First-principles data

[r2SCAN meta-GGA] MnCr2S4 (C2/m): root-mean-square displacement of manganese atoms along a at 298 K = 0.084 Å, rms displacement of Mn along the b axis at 298 K = 0.106 Å, r.m.s. amplitude of thermal vibration of Mn along the c-axis at T = 298 K = 0.106 Å, root-mean-square displacement of chromium atoms along a at 298 K = 0.078 Å, rms displacement of Cr along the b axis at 298 K = 0.073 Å, r.m.s. amplitude of thermal vibration of Cr along the c-axis at T = 298 K = 0.074 Å
[PET-OMAD-S (machine-learned potential)] Ca2IrPdZn (Cm): volume = 20.1 Å3/atom
[MGGAC] CsCuTlBi (R3m): average DOS within approximately ±0.2 eV of the Fermi level = 0.156 states/eV per atom, average band velocity magnitude at E_F = 3.580 10⁵ m/s
[r2SCAN+U] FeOF (Pnma), 300 K: lattice thermal conductivity (k_L) = 7.6 W/(m·K), isotopically pure κ_ph = 7.6 W/(m·K), lattice contribution to the thermal conductivity with 100 nm grains = 5.6 W/(m·K), lattice contribution to the thermal diffusivity = 2.8 mm²/s, C_V per unit volume = 2.73 MJ/(m³ K), anharmonic linewidth/frequency (heat-capacity-weighted, %) = 2.8
[r2SCAN meta-GGA] Ta24W7Bi (Fmmm), Bi at infinite dilution: dopant solution energy = 1.35 eV, enthalpy of solution of the dopant at saturation = 1.35 eV, change in supercell volume induced by a single dopant atom = 8.0 Å3
[r2SCAN+rVV10] K2MnP2S6 (P21/c) (remark: without LO-TO splitting): maximum zone-center phonon frequency (no LO-TO splitting) = 608 cm-1
[r2SCAN meta-GGA] LaP7 (P2_1/c): valence-band separation E_v1 − E_v2 = 0.00 eV
[r2SCAN meta-GGA] SrIrPdSi2 (I-4m2): nearest-neighbour bond length d(Ir–Si) = 2.43 Å, nearest-neighbour bond length d(Pd–Si) = 2.43 Å, nearest-neighbour bond length d(Sr–Si) = 3.25 Å
[RPA+ on r2SCAN's orbitals] 4H-SiC, interstitial chromium (Cr_i) diffusion, charge state 0 (remark: At the highest saddle the closed shell isn't the lowest electronic state; If the spin changes on the way, to 2 unpaired electrons, the barrier in r2SCAN in the smaller cell could be as low as 3.01 eV; If the spin changes on the way, to 4 unpaired electrons, the barrier in r2SCAN could be as low as 2.60 eV; If the spin changes on the way, to 4 unpaired electrons, the barrier in HSE06 could be as low as 2.50 eV; this method missed its lab check): migration energy barrier E_m within the (0 0 1) plane = 3.36 eV
[MACE-MPA-0 (machine-learned potential)] BaCa2Al (P4/mmm): volume = 37.5 Å3/atom
[r2SCAN+rVV10] BaIn2Bi (Cmcm): abs. cross section per particle volume (small sphere in water, 400–700 nm) = 16 μm²/μm³, abs. cross section per particle volume (small sphere in water, 700–1350 nm) = 7.9 μm²/μm³
[r2SCAN meta-GGA] ScFe4P2 (P4_2/mnm): average DOS within approximately ±0.4 eV of the Fermi level = 0.551 states/eV per atom, spin polarization P close to the Fermi level = -40.30 %, max. atomic spin moment m_s = 2.657 μB
[DFT-LDA] Pd3Pb (Pm-3m): average DOS within approximately ±0.4 eV of the Fermi level = 0.425 states/eV per atom
[r2SCAN+rVV10] La6SbSe2S3 (C2/m): volume = 27.7 Å3/atom
[r2SCAN+rVV10] TlMnNpTe3 (P21/m): Mn-projected spin moment magnitude from a calculation with spin-orbit coupling = 4.22 μB, Np-projected spin moment magnitude from a calculation with spin-orbit coupling = 3.64 μB
[r2SCAN+rVV10] AsOF (Pna2_1): energy above the convex hull = 18 meV/atom, cohesive energy of the solid = 4.00 eV/atom, calculated density = 3.75 g/cm³